1. PtY₂Te (space group R3̄m, no. 166): GGA-PBEsol (remark: without LO-TO splitting) highest phonon wavenumber at q = 0 (without LO–TO splitting) 171 1/cm